First-principles data

Pa4Ge3 (space group I-43d) by r2SCAN -> magnetic moment 3.80 μB per formula unit
ErAG (space group Ia-3d, cubic) by PBE0 (remark: 4f moments left out) -> net magnetic moment per formula unit 0.00 μB
AlRbC4 (space group P6222, hexagonal) by r2SCAN -> magnetic moment 0.00 μB per formula unit
Zn5Ag2Co (space group I4/mmm, tetragonal) by r2SCAN -> net magnetic moment 0.00 μB/formula unit
NbCo4Ag (space group F-43m) by r2SCAN -> total spin moment 5.81 μB/formula unit
PtPb7I16 (space group P-1, triclinic) by rev-vdW-DF2 -> magnetic moment per formula unit 0.00 μB
NpCs3Cl6 (space group C2/m, monoclinic) by r2SCAN+U -> total spin moment per formula unit 4.0 μB
CeMnP2O8 (space group P-3m1, trigonal) by r2SCAN+U -> net moment 5.00 μB per formula unit
Ni12Fe3W (space group P4/mmm, tetragonal) by r2SCAN -> magnetic moment 0.00 μB/formula unit
tribarium silicate (space group I4/mcm, tetragonal) by r2SCAN+rVV10 -> magnetic moment per formula unit 0.00 μB
BiScO4 (space group Cmmm) by r2SCAN+rVV10 -> net moment 0.00 μB per formula unit
OsRuS4 (space group P21/c, monoclinic) by r2SCAN+rVV10 -> net magnetic moment per formula unit 0.00 μB
Ta7Sb2Se (space group Pmm2, orthorhombic) by r2SCAN -> total magnetic moment 0.00 μB per formula unit
H6FeO3F3 (space group R3m, rhombohedral) by PBEsol (remark: not the ground state) -> magnetic moment 5.00 μB/formula unit
NpAg5Cl12 (space group P-1, triclinic) by r2SCAN+rVV10 -> net magnetic moment per formula unit 0.00 μB
CoPd2Al3 (space group P4/mmm) by LDA -> total magnetic moment per formula unit 0.28 μB